First-principles data

[vdW-DF] SrIn2PbCl6 (space group R3): hole effective mass (harmonic mean over directions) = 3.382 m_0
[DFT-r2SCAN] Y4Ni4Ga (space group C2/m): volume = 19.2 A^3/atom
[r2SCAN with HSE06 band edges] Lu2Si2O7 (space group C2/m), O-site Cl, 8j position, fractional coordinates 0.24, 0.15, 0.22, at the defect's most favourable allowed chemical potentials: defect formation energy ΔH_D,q (q = +1, E_F = E_V) = -1.68 eV, defect formation energy ΔH_D,q (q = 0, E_F = E_V) = 3.55 eV, defect formation energy ΔH_D,q (q = -1, E_F = E_V) = 8.13 eV
[vdW-DF-cx] CuTiP2 (space group P4/nmm), same cell size and shape as CuZrP2 (remark: doubtful: the average over energy may be far from the value at the Fermi level itself, and can even change the other way): average DOS within approximately ±0.2 eV of the Fermi level = 0.421 states/eV per atom
[DFT-r2SCAN] MnRu3Si2 (space group P4/mmm), 99Ru Mössbauer spectrum: ⟨δ⟩ relative to Ru metal = -0.35 mm/s
[DFT-r2SCAN] WRh3 (space group P63/mmc), neutral W vacancy, W-rich: ΔE_f = 2.44 eV
[a learned potential] amorphous Te0.508Se0.312As0.12Ge0.06: mass density = 5.046 g/cm3, number density (ρ_N) = 29.549 atoms/nm³, mean coordination number (MCN) = 2.353
[DFT-r2SCAN] BaRh6Ge4 (space group P-6m2), neutral Ge vacancy (9-fold site), 33-atom cell: mean outward relaxation of the nearest neighbours around the defect = -0.106 angstrom, maximum displacement of a host atom from its unrelaxed position = 0.194 angstrom